Computed values

Cr2LuLaCSi2 (#63) was studied in r2SCAN+rVV10, where its DOS within ~0.4 eV of E_F equals 0.688 states/eV per atom and its alloy formation enthalpy from the I4/mmm parent compounds La2Cr2CSi2 and Lu2Cr2CSi2 equals 29.76 meV atom⁻¹.